Calculated properties

compound & symmetry & case & functional & remark & result \\
\hline
triclinic LiBr$_7$ & P$\bar{1}$, triclinic & - & r²SCAN+rVV10 & - & elastic tensor component C$_{24}$ 0.4 GPa; elastic tensor component C$_{25}$ 1.0 GPa; elastic tensor component C$_{26}$ -0.4 GPa; elastic tensor component C$_{34}$ -2.2 GPa; elastic tensor component C$_{35}$ -1.9 GPa; elastic tensor component C$_{36}$ -2.5 GPa \\
triclinic C$_6$H$_{15}$F$_4$NS & P$\bar{1}$, triclinic & - & r²SCAN+rVV10 & - & energy above hull (E$_{hull}$) 220 meV per atom; cohesive energy (E$_{coh}$) 3.92 eV atom⁻¹; calculated density 1.58 g/cc \\
AlW2MoO8 & P2/c & - & r²SCAN+U & - & ratio of bulk modulus to shear modulus 2.38; longitudinal sound velocity v$_L$ 6.55 km s⁻¹; transverse elastic wave velocity v$_t$ 3.40 km s⁻¹; average elastic wave velocity v$_m$ 3.80 km s⁻¹; Debye temperature (Θ$_D$) 512 K; κ$_L$,min 1.5 W/(m K) \\
Br$_6$Hg$_2$Rb$_2$U & C2/m, no. 12 & - & r²SCAN+rVV10 & - & U 5f-band center vs. VBM (occupied states) -0.72 eV; Br 4p electron count per atom (filled states) 5.4; Br 4p-band center vs. VBM (occupied states) -2.61 eV \\
rhombohedral CdCoF$_6$ & R$\bar{3}$, rhombohedral & - & HSE & - & calculated band gap E$_g$ 3.7 eV \\
tetragonal CaTiC & P4/nmm, tetragonal & - & r²SCAN & - & E$_{form}$ -0.4 eV atom⁻¹ \\
Tl2BaTe2 & R-3m & - & HSE & - & calculated band gap E$_g$ 1.8 eV \\
tetragonal GdVO$_4$ & I4$_1$/amd, tetragonal & - & DFT-LDA & - & calculated direct gap E$_g$^dir 2.97 eV \\
trigonal SrPt$_2$O$_6$ & P$\bar{3}$1m, trigonal & evaluated at temperature T = 600 K & r²SCAN & - & median speed of the phonons responsible for heat conduction along the hardest heat-flow direction 1.2 km s⁻¹; κ-weighted median phonon lifetime for transport along the least conductive direction 7.3 ps \\
WMoS4 & Amm2 & - & r²SCAN & - & index of refraction for a-polarized light 3.725; refractive index for light polarized along the b axis 2.306; refractive index for polarisation parallel to the c-axis 3.695 \\
monoclinic Co$_3$Cr(PO$_4$)$_4$ & Pm, monoclinic & - & r²SCAN+U shifted to the HSE06 gap & - & calculated onset energy in excess of the band gap E$_g$ 0.08 eV; energy at which direct absorption first reaches 10 per micrometre 2.76 eV; direct-transition absorption coefficient α(589 nm) 0.00 per μm; maximum theoretical PV efficiency for a 0.5-micrometer-thick absorber (direct absorption only) 12.6 % \\
stannite Cu$_2$CdGeSe$_4$ & I$\bar{4}$2m, tetragonal & Co$_\text{Cu}$, under the most favorable growth conditions for the defect & r²SCAN with HSE06 band edges & further charges may be stable & defect formation energy ΔH$_D$,q (q = +1, E$_F$ = E$_V$) 0.03 eV; defect formation energy ΔH$_D$,q (q = 0, E$_F$ = E$_V$) 0.82 eV; defect formation energy ΔH$_D$,q (q = -1, E$_F$ = E$_V$) 2.54 eV \\
Fm$\bar{3}$m Pt (100)/I4/mmm Sr$_3$Ti$_2$O$_7$ (001) & - & - & r²SCAN+rVV10 & this method failed a lab check: work of separation & interface separation energy 1.43 J m-2 \\
Ba2Nb5O9 & P4/mmm & dilute Al solute & r²SCAN & it replaces Nb; with a chemical potential of -0.64 eV for the replaced atom & impurity solution energy relative to its pure element -1.00 eV \\
B$_2$LaNi$_8$Sr & P6/mmm, no. 191 & - & r²SCAN & - & calculated band gap E$_g$ 0.0 eV \\
Ru & - & uniaxial strain ∥ [0001]: +1.5% & GFN1-xTB (tight binding) & - & elastic strain energy 4.278 meV per atom; σ$_{uniaxial}$ (tensile > 0) 5.937 GPa \\